We ran r²SCAN+rVV10 on TlYTe2 (R-3m, rhombohedral) and found that its total spin moment per formula unit is 0.00 μB.
When PtPdCo2 (Cmmm) is calculated with DFT-PBEsol, the total spin moment per formula unit is 4.41 μB.
When BaCa2Br6 (Pbcn, orthorhombic) is calculated with r²SCAN+rVV10, the total spin moment per formula unit is 0.00 μB.
We ran hybrid DFT (HSE06) on PrAg3Se3 (P-31m, trigonal) (remark: 4f moments left out) and found that its total spin moment per formula unit is 0.00 μB.
When Li4BeGeSi2 (P3m1) is calculated with DFT (r2SCAN), the total spin moment per formula unit is 0.00 μB.
We ran r²SCAN+rVV10 on HoZrSb (I4/mmm, tetragonal) (remark: 4f moments left out; the magnetic order is undecided) and found that its total spin moment per formula unit is 0.2 μB.
When La2CrO4 (I4/mmm, tetragonal) is calculated with DFT (LDA) (remark: other calculations of this phase find no net moment), the total spin moment per formula unit is 2.32 μB.
We ran DFT (r2SCAN) on Nb3O (R-3c, rhombohedral) and found that its total spin moment per formula unit is 0.00 μB.
We ran DFT (r2SCAN) on HfTi5N5 (C2/m) and found that its total spin moment per formula unit is 0.00 μB.
We ran r²SCAN+U on Hg2Fe3O2F7 (C2/m, monoclinic) and found that its total spin moment per formula unit is 0.00 μB.
When Na2CuBe3P3 (Imm2, orthorhombic) is calculated with DFT-PBE, the total spin moment per formula unit is 0.00 μB.
When Be4N2HF (I-42m, tetragonal) is calculated with r²SCAN+rVV10, the total spin moment per formula unit is 0.00 μB.